DFT results

When Bi6AuPd [R-3] is calculated with r2SCAN+rVV10, the states at the Fermi level is 0.43 per eV per atom.

When Pd2PtP [Pnma] is calculated with DFT (r2SCAN), the states at the Fermi level is 0.37 per eV per atom.

We ran DFT (r2SCAN) on Ca2MgNiGa6 [P-3m1] and found that its states at the Fermi level is 0.37 per eV per atom.

We ran DFT (r2SCAN) on Sc8CO3N3 [R-3m] and found that its states at the Fermi level is 0.31 per eV per atom.